Computed values

Calculations on TlCdClF2 (P4mm, #99) with HSE yield a calculated direct band gap of 4.54 eV, a calculated energy gap including spin-orbit interaction of 3.63 eV and a calculated direct band gap with SOC of 4.40 eV.

Calculations on TaGa3 (I4/mmm) with HSE06+SOC yield an intrinsic carrier concentration at 300 K of 3.7e+20 cm⁻³, an intrinsic carrier concentration at 600 K of 4.5e+20 cm⁻³ and an intrinsic carrier concentration at 900 K of 5.6e+20 cm⁻³.

Calculations on SmBO3(010) surface (P-1, #2) (top layer O, then O and Sm, from the bulk band edges) with r²SCAN (remark: 4f levels left out) yield a surface ionization potential (IP) of 6.17 eV.

With HSE06+SOC, we obtain for hole transport in LiSrSbS3 (P21/c, #14) a maximum PF/τ at 300 K with a Seebeck coefficient of at least 100 μV/K in magnitude of 6.2 ×10¹⁰ W/(m K² s).

With DSH, we obtain for the indium aluminum nitride InAl2N3 (P3m1, #156) (at 1.5 GPa) a calculated direct gap Eg,dir of 2.709 eV.

Calculations on P42/nmc ZrO2(100) (distorted by relaxation)/Fm-3m CoSi2(110), which rearranged with r2SCAN+rVV10 (remark: this method missed its lab check) yield an out-of-plane static permittivity of the film's bulk crystal of 65.0 and an electronic contribution to the film material's bulk dielectric constant along the normal of 5.29.

With optB86b-vdW, we obtain for the Ta-W-Mo compound Ta2W4Mo (R-3m, #166) an electronic density of states near the Fermi level (within about 0.2 eV) of 0.398 states/eV per atom.

Calculations on GaBrI2 (Cm, #8) with HSE06+D3 yield a crystal density of 4.113 g/cc, a mean NN distance of 2.434 angstrom, a unit cell dimension a of 14.22 angstrom, a b-axis length of 4.100 angstrom, a c-axis length of 6.169 angstrom and a cell angle beta (conventional cell) of 115.1 °.

Calculations on Pnma TiB(001)/Pnma PbBr2(101) with r2SCAN+rVV10 (remark: this method failed a lab check: work of separation) yield an interface separation energy of 1.68 J/m^2.

Calculations on Li2LaTa2O7 (I4/mmm) with r²SCAN yield a calculated bandgap of 0.00 eV.

With HSEsol, we obtain for a neutral F interstitial in MoWO6 (P4mm) (32-atom cell) (remark: doubtful) a calculated widest DOS gap near the Fermi level EF of 1.277 eV.

Calculations on MnSc2O4 (Fd-3m) (at 300 K) with r2SCAN+U yield a wavenumber below which modes carry 50% of the heat in a polycrystal with 100 nm grains of 103 cm^-1 and a wavenumber below which modes carry 90% of the heat in a polycrystal with 100 nm grains of 251 cm^-1.

With r2SCAN+rVV10, we obtain for the cesium silver tungsten sulfide CsAgWS4 (P21/m, #11) an average partial charge on cesium by Bader partitioning of 0.84 e, an average partial charge on silver by Bader partitioning of 0.40 e, an average partial charge on tungsten by Bader partitioning of 1.78 e and an average partial charge on sulfur by Bader partitioning of -0.76 e.

With DD-r2SCANH, we obtain for the gallium aluminum phosphide Ga3AlP4 (P-4m2, #115) (-1.5% isotropic strain within the (001) plane) a calculated bandgap of 2.19 eV.

Calculations on Be2GeON2 (Pmc21) with r²SCAN yield a crystal density of 4.29 g/cc, a decomposition energy (negative if stable) of 41 meV per atom and an E_coh of 5.44 eV per atom.

Calculations on cubic Laves phase LaPt2 with GGA-PBEsol yield a formation enthalpy of -1.07 eV per atom.